Y4Ni3Sn (space group Pmm2) by r2SCAN → energy above the hull (EAH) 96 meV atom⁻¹, cohesive energy 4.65 eV atom⁻¹, DOS at the Fermi level 0.79 per eV per atom, band-structure Sommerfeld coefficient γ_band 14.96 mJ/(mol K²), calculated density 6.11 g/cm³, formation energy per atom including spin-orbit coupling -0.443 eV atom⁻¹
La₂Rh₂O₇ (space group No. 227) by r2SCAN → energy above the hull (EAH) 25 meV atom⁻¹, cohesive energy 5.73 eV atom⁻¹, DOS at the Fermi level 0.25 per eV per atom, band-structure Sommerfeld coefficient γ_band 6.6 mJ/(mol K²), calculated density 6.91 g/cm³
BaTiRuP2 (space group I-4m2) by r2SCAN → energy above the hull (EAH) 71 meV atom⁻¹, cohesive energy 5.08 eV atom⁻¹, DOS at the Fermi level 0.51 per eV per atom, band-structure Sommerfeld coefficient γ_band 6.00 mJ/(mol K²), calculated density 5.62 g/cm³
La₂CuAg₃Sn₄ (space group No. 115) by r2SCAN → energy above the hull (EAH) 44 meV atom⁻¹, cohesive energy 3.78 eV atom⁻¹, DOS at the Fermi level 0.38 per eV per atom, band-structure Sommerfeld coefficient γ_band 8.8 mJ/(mol K²), calculated density 7.89 g/cm³, formation energy per atom including spin-orbit coupling -0.438 eV atom⁻¹
Ba₄Au (space group No. 141) by r2SCAN → energy above the hull (EAH) 19 meV atom⁻¹, cohesive energy 2.64 eV atom⁻¹, DOS at the Fermi level 1.14 per eV per atom, band-structure Sommerfeld coefficient γ_band 13.45 mJ/(mol K²), calculated density 4.63 g/cm³, formation energy per atom including spin-orbit coupling -0.334 eV atom⁻¹
Gd2IrPb (space group P4/mmm) by r2SCAN → energy above the hull (EAH) 59 meV atom⁻¹, cohesive energy 5.20 eV atom⁻¹, DOS at the Fermi level 0.47 per eV per atom, band-structure Sommerfeld coefficient γ_band 4.40 mJ/(mol K²), calculated density 12.06 g/cm³, formation energy per atom including spin-orbit coupling -0.705 eV atom⁻¹
Sc4Ru2PdZn (space group R-3m) by r2SCAN → energy above the hull (EAH) 40 meV atom⁻¹, cohesive energy 4.95 eV atom⁻¹, DOS at the Fermi level 0.55 per eV per atom, band-structure Sommerfeld coefficient γ_band 10.48 mJ/(mol K²), calculated density 6.75 g/cm³
Fe4CoAl2 (space group R-3m) by r2SCAN → energy above the hull (EAH) 54 meV atom⁻¹, cohesive energy 4.58 eV atom⁻¹, DOS at the Fermi level 0.53 per eV per atom, band-structure Sommerfeld coefficient γ_band 8.75 mJ/(mol K²), calculated density 6.66 g/cm³
Ni6Pt2Sb (space group P-1) by r2SCAN → energy above the hull (EAH) 70 meV atom⁻¹, cohesive energy 4.72 eV atom⁻¹, DOS at the Fermi level 0.99 per eV per atom, band-structure Sommerfeld coefficient γ_band 21.06 mJ/(mol K²), calculated density 12.62 g/cm³, formation energy per atom including spin-orbit coupling -0.073 eV atom⁻¹
YNi₄CuSn₂ (space group No. 166) by r2SCAN → energy above the hull (EAH) 91 meV atom⁻¹, cohesive energy 4.39 eV atom⁻¹, DOS at the Fermi level 0.51 per eV per atom, band-structure Sommerfeld coefficient γ_band 9.68 mJ/(mol K²), calculated density 8.31 g/cm³, formation energy per atom including spin-orbit coupling -0.250 eV atom⁻¹
Cs₃PdAu₂Br₉ (space group No. 164) by r²SCAN+rVV10 → energy above the hull (EAH) 22 meV atom⁻¹, cohesive energy 2.89 eV atom⁻¹, DOS at the Fermi level 0.22 per eV per atom, band-structure Sommerfeld coefficient γ_band 7.7 mJ/(mol K²), calculated density 5.95 g/cm³, formation energy per atom including spin-orbit coupling -1.031 eV atom⁻¹
NbNi₄ (space group No. 74) by r2SCAN → energy above the hull (EAH) 58 meV atom⁻¹, cohesive energy 5.18 eV atom⁻¹, DOS at the Fermi level 0.39 per eV per atom, band-structure Sommerfeld coefficient γ_band 4.65 mJ/(mol K²), calculated density 9.24 g/cm³
CaSn₇ (space group No. 225) by r2SCAN → energy above the hull (EAH) 175 meV atom⁻¹, cohesive energy 3.14 eV atom⁻¹, DOS at the Fermi level 0.36 per eV per atom, band-structure Sommerfeld coefficient γ_band 6.88 mJ/(mol K²), calculated density 6.69 g/cm³, formation energy per atom including spin-orbit coupling -0.026 eV atom⁻¹
Y₂Mn₂Si₂C (space group No. 12) by r2SCAN → energy above the hull (EAH) 0.0 meV atom⁻¹, cohesive energy 5.18 eV atom⁻¹, DOS at the Fermi level 0.46 per eV per atom, band-structure Sommerfeld coefficient γ_band 7.63 mJ/(mol K²), calculated density 5.13 g/cm³
Ni₂CoPdTe₆ (space group No. 146) by r2SCAN → energy above the hull (EAH) 74 meV atom⁻¹, cohesive energy 3.35 eV atom⁻¹, DOS at the Fermi level 0.55 per eV per atom, band-structure Sommerfeld coefficient γ_band 12.9 mJ/(mol K²), calculated density 7.85 g/cm³, formation energy per atom including spin-orbit coupling -0.168 eV atom⁻¹
La₂Ru (space group No. 12) by r²SCAN+rVV10 → energy above the hull (EAH) 58 meV atom⁻¹, cohesive energy 5.29 eV atom⁻¹, DOS at the Fermi level 0.64 per eV per atom, band-structure Sommerfeld coefficient γ_band 4.56 mJ/(mol K²), calculated density 6.97 g/cm³
Y2Au12Si7 (space group P-3) by r2SCAN → energy above the hull (EAH) 100 meV atom⁻¹, cohesive energy 4.13 eV atom⁻¹, DOS at the Fermi level 0.29 per eV per atom, band-structure Sommerfeld coefficient γ_band 14.5 mJ/(mol K²), calculated density 11.99 g/cm³, formation energy per atom including spin-orbit coupling -0.243 eV atom⁻¹
ScIr₆Ga₅ (space group No. 65) by r2SCAN → energy above the hull (EAH) 8 meV atom⁻¹, cohesive energy 5.67 eV atom⁻¹, DOS at the Fermi level 0.30 per eV per atom, band-structure Sommerfeld coefficient γ_band 8.5 mJ/(mol K²), calculated density 15.06 g/cm³, formation energy per atom including spin-orbit coupling -0.562 eV atom⁻¹
Sr₇YbIr₂O₁₂ (space group No. 155) by r2SCAN → energy above the hull (EAH) 8 meV atom⁻¹, cohesive energy 5.45 eV atom⁻¹, DOS at the Fermi level 0.39 per eV per atom, band-structure Sommerfeld coefficient γ_band 20.0 mJ/(mol K²), calculated density 7.10 g/cm³, formation energy per atom including spin-orbit coupling -2.601 eV atom⁻¹
Sc3Zr3Al2 (space group Pmmm) by r2SCAN → energy above the hull (EAH) 37 meV atom⁻¹, cohesive energy 4.81 eV atom⁻¹, DOS at the Fermi level 0.84 per eV per atom, band-structure Sommerfeld coefficient γ_band 15.84 mJ/(mol K²), calculated density 4.53 g/cm³
Sc2Fe3Sn (space group P63/mmc) by r2SCAN → energy above the hull (EAH) 93 meV atom⁻¹, cohesive energy 4.49 eV atom⁻¹, DOS at the Fermi level 0.35 per eV per atom, band-structure Sommerfeld coefficient γ_band 4.98 mJ/(mol K²), calculated density 6.31 g/cm³, formation energy per atom including spin-orbit coupling -0.270 eV atom⁻¹
Sr2Ir5Ge4 (space group Fmmm) by r2SCAN → energy above the hull (EAH) 67 meV atom⁻¹, cohesive energy 5.56 eV atom⁻¹, DOS at the Fermi level 0.38 per eV per atom, band-structure Sommerfeld coefficient γ_band 9.8 mJ/(mol K²), calculated density 11.3 g/cm³, formation energy per atom including spin-orbit coupling -0.564 eV atom⁻¹
Li₄Mn₃TaS₈ (space group No. 166) by r2SCAN → energy above the hull (EAH) 35 meV atom⁻¹, cohesive energy 4.21 eV atom⁻¹, DOS at the Fermi level 0.34 per eV per atom, band-structure Sommerfeld coefficient γ_band 13.0 mJ/(mol K²), calculated density 3.86 g/cm³, formation energy per atom including spin-orbit coupling -1.230 eV atom⁻¹
Ti₂V₄Ga₃N₃ (space group No. 15) by r2SCAN → energy above the hull (EAH) 18 meV atom⁻¹, cohesive energy 5.28 eV atom⁻¹, DOS at the Fermi level 0.35 per eV per atom, band-structure Sommerfeld coefficient γ_band 10.0 mJ/(mol K²), calculated density 6.29 g/cm³
Nb₃NiAl₃Si₂ (space group No. 189) by r2SCAN → energy above the hull (EAH) 61 meV atom⁻¹, cohesive energy 5.47 eV atom⁻¹, DOS at the Fermi level 0.19 per eV per atom, band-structure Sommerfeld coefficient γ_band 4.05 mJ/(mol K²), calculated density 5.99 g/cm³
YZn₂Ge (space group No. 123) by r2SCAN → energy above the hull (EAH) 177 meV atom⁻¹, cohesive energy 3.16 eV atom⁻¹, DOS at the Fermi level 0.26 per eV per atom, band-structure Sommerfeld coefficient γ_band 2.44 mJ/(mol K²), calculated density 6.51 g/cm³
ScAgGa₂ (space group No. 63) by r2SCAN → energy above the hull (EAH) 60 meV atom⁻¹, cohesive energy 3.55 eV atom⁻¹, DOS at the Fermi level 0.39 per eV per atom, band-structure Sommerfeld coefficient γ_band 3.68 mJ/(mol K²), calculated density 6.83 g/cm³
Zr₅MnRu₄ (space group No. 123) by r2SCAN → energy above the hull (EAH) 32 meV atom⁻¹, cohesive energy 6.26 eV atom⁻¹, DOS at the Fermi level 0.51 per eV per atom, band-structure Sommerfeld coefficient γ_band 12.0 mJ/(mol K²), calculated density 8.65 g/cm³
MgRu2Al2 (space group P4/mbm) by r2SCAN → energy above the hull (EAH) 82 meV atom⁻¹, cohesive energy 4.79 eV atom⁻¹, DOS at the Fermi level 0.30 per eV per atom, band-structure Sommerfeld coefficient γ_band 3.60 mJ/(mol K²), calculated density 6.39 g/cm³
Sc₂PdAgGa₄ (space group No. 38) by r2SCAN → energy above the hull (EAH) 48 meV atom⁻¹, cohesive energy 3.90 eV atom⁻¹, DOS at the Fermi level 0.28 per eV per atom, band-structure Sommerfeld coefficient γ_band 5.20 mJ/(mol K²), calculated density 7.05 g/cm³
MnZn₅ (space group No. 38) by r2SCAN → energy above the hull (EAH) 35 meV atom⁻¹, cohesive energy 1.80 eV atom⁻¹, DOS at the Fermi level 0.39 per eV per atom, band-structure Sommerfeld coefficient γ_band 5.46 mJ/(mol K²), calculated density 7.49 g/cm³
HfMnGa₂ (space group No. 123) by r2SCAN → energy above the hull (EAH) 51 meV atom⁻¹, cohesive energy 4.20 eV atom⁻¹, DOS at the Fermi level 0.36 per eV per atom, band-structure Sommerfeld coefficient γ_band 3.40 mJ/(mol K²), calculated density 9.44 g/cm³, formation energy per atom including spin-orbit coupling -0.378 eV atom⁻¹